Computed values

Mg2Al2Se5 in P-3m1, #164
functional: r2SCAN + SOC
relaxation-time-normalized electrical conductivity of the undoped crystal parallel to the a axis at 900 K: 0.00018 ×10¹⁸ per Ω m s
undoped conductivity σ along lattice vector c divided by scattering time τ at 900 K: 3.1e-05 ×10¹⁸ per Ω m s

Ca3Rh(CN)3 in P63/m
functional: HSE06 + SOC
relaxation-time-normalized electrical conductivity of the undoped crystal parallel to the a axis at 900 K: 0.0066 ×10¹⁸ per Ω m s
undoped conductivity σ along lattice vector c divided by scattering time τ at 900 K: 0.0028 ×10¹⁸ per Ω m s

chalcopyrite CdSnP2
functional: r2SCAN + SOC
remark: The undoped crystal's own electrons and holes change the coefficient by 10 μV/K or more up to 10¹⁸ per cm³ at 900 K, and the second set's often at heavier doping and lower temperature too. Those values hang on the gap, and on giving electrons and holes the same relaxation time. r2SCAN usually makes a gap too narrow. HSE06 gives these bands a gap of 1.24 eV
relaxation-time-normalized electrical conductivity of the undoped crystal parallel to the a axis at 600 K: 0.00091 ×10¹⁸ per Ω m s
relaxation-time-normalized electrical conductivity of the undoped crystal parallel to the a axis at 900 K: 0.027 ×10¹⁸ per Ω m s
undoped conductivity σ along lattice vector c divided by scattering time τ at 600 K: 0.00099 ×10¹⁸ per Ω m s
undoped conductivity σ along lattice vector c divided by scattering time τ at 900 K: 0.029 ×10¹⁸ per Ω m s

chalcopyrite ZnGeAs2 in I-42d
functional: r2SCAN + SOC
remark: The undoped crystal's own electrons and holes change the coefficient by 10 μV/K or more up to 10¹⁹ per cm³ at 900 K, and the second set's often at heavier doping and lower temperature too. Those values hang on the gap, and on giving electrons and holes the same relaxation time. r2SCAN usually makes a gap too narrow. HSE06 gives these bands a gap of 0.96 eV
undoped electrical conductivity over relaxation time at 300 K: 2.4e-05 ×10¹⁸ per Ω m s
undoped electrical conductivity over relaxation time at 600 K: 0.013 ×10¹⁸ per Ω m s
undoped electrical conductivity over relaxation time at 900 K: 0.15 ×10¹⁸ per Ω m s

Cu2Ga2Te3Se in C2
functional: HSE06 + SOC
undoped electrical conductivity over relaxation time along the best-conducting direction at 600 K: 3.2e-05 ×10¹⁸ per Ω m s
undoped electrical conductivity over relaxation time along the best-conducting direction at 900 K: 0.0032 ×10¹⁸ per Ω m s
undoped σ/τ along the second-best conducting axis at 600 K: 2.9e-05 ×10¹⁸ per Ω m s
undoped σ/τ along the second-best conducting axis at 900 K: 0.0029 ×10¹⁸ per Ω m s
smallest eigenvalue of the σ/τ tensor at zero doping and 600 K: 2.6e-05 ×10¹⁸ per Ω m s
smallest eigenvalue of the σ/τ tensor at zero doping and 900 K: 0.0024 ×10¹⁸ per Ω m s

NaMgAs in P4/nmm, #129
functional: HSE06 + SOC
relaxation-time-normalized electrical conductivity of the undoped crystal parallel to the a axis at 900 K: 0.00022 ×10¹⁸ per Ω m s
undoped conductivity σ along lattice vector c divided by scattering time τ at 900 K: 0.00010 ×10¹⁸ per Ω m s

Cu2MoO4 in Fddd, #70
functional: r2SCAN + SOC
undoped electrical conductivity over relaxation time at 900 K: 0.00057 ×10¹⁸ per Ω m s

Zr2Pd2AlBi in I-42d, #122
functional: HSE06 + SOC
relaxation-time-normalized electrical conductivity of the undoped crystal parallel to the a axis at 600 K: 0.014 ×10¹⁸ per Ω m s
relaxation-time-normalized electrical conductivity of the undoped crystal parallel to the a axis at 900 K: 0.25 ×10¹⁸ per Ω m s
undoped conductivity σ along lattice vector c divided by scattering time τ at 600 K: 0.0095 ×10¹⁸ per Ω m s
undoped conductivity σ along lattice vector c divided by scattering time τ at 900 K: 0.18 ×10¹⁸ per Ω m s

Ga2AlTe3 in C2/m
functional: r2SCAN + SOC
undoped electrical conductivity over relaxation time along the best-conducting direction at 900 K: 0.00088 ×10¹⁸ per Ω m s
undoped σ/τ along the second-best conducting axis at 900 K: 0.00085 ×10¹⁸ per Ω m s
smallest eigenvalue of the σ/τ tensor at zero doping and 900 K: 0.00057 ×10¹⁸ per Ω m s

Ba2SrIn2As4 in C2/m
functional: r2SCAN + SOC
remark: The undoped crystal's own electrons and holes change the coefficient by 10 μV/K or more up to 10¹⁸ per cm³ at 600 K and up to 10¹⁹ at 900 K, and the second set's often at heavier doping and lower temperature too. Those values, of which some even have their sign reversed, hang on the gap, and on giving electrons and holes the same relaxation time. r2SCAN usually makes a gap too narrow. HSE06 gives these bands a gap of 0.73 eV
smallest eigenvalue of the σ/τ tensor at zero doping and 300 K: 0.00011 ×10¹⁸ per Ω m s
smallest eigenvalue of the σ/τ tensor at zero doping and 600 K: 0.025 ×10¹⁸ per Ω m s
smallest eigenvalue of the σ/τ tensor at zero doping and 900 K: 0.17 ×10¹⁸ per Ω m s

In2GeS in I-42d, #122
functional: r2SCAN + SOC
remark: The undoped crystal's own electrons and holes change the coefficient by 10 μV/K or more up to 10¹⁹ per cm³ at 600 K and up to 10²⁰ at 900 K, and the second set's often at heavier doping and lower temperature too. Those values, of which some even have their sign reversed, hang on the gap, and on giving electrons and holes the same relaxation time. r2SCAN usually makes a gap too narrow. HSE06 gives these bands a gap of 0.70 eV
relaxation-time-normalized electrical conductivity of the undoped crystal parallel to the a axis at 300 K: 0.0013 ×10¹⁸ per Ω m s
relaxation-time-normalized electrical conductivity of the undoped crystal parallel to the a axis at 600 K: 0.16 ×10¹⁸ per Ω m s
relaxation-time-normalized electrical conductivity of the undoped crystal parallel to the a axis at 900 K: 0.87 ×10¹⁸ per Ω m s
undoped conductivity σ along lattice vector c divided by scattering time τ at 300 K: 0.0014 ×10¹⁸ per Ω m s
undoped conductivity σ along lattice vector c divided by scattering time τ at 600 K: 0.18 ×10¹⁸ per Ω m s
undoped conductivity σ along lattice vector c divided by scattering time τ at 900 K: 0.96 ×10¹⁸ per Ω m s

2H-AgCoO2 in P6_3/mmc, #194
functional: r2SCAN+U + SOC
relaxation-time-normalized electrical conductivity of the undoped crystal parallel to the a axis at 900 K: 0.0010 ×10¹⁸ per Ω m s
undoped conductivity σ along lattice vector c divided by scattering time τ at 900 K: 0.0011 ×10¹⁸ per Ω m s